| Compound | Space group | Method | Remark | Formation energy referenced to the Aea2 phases of CaO$_3$ and CaS$_3$ [meV atom⁻¹] |
|---|---|---|---|---|
| Ca$_2$S$_5$O | #5 | LDA | doubtful: the cell and its end members may not have kept one structure | 79.31 |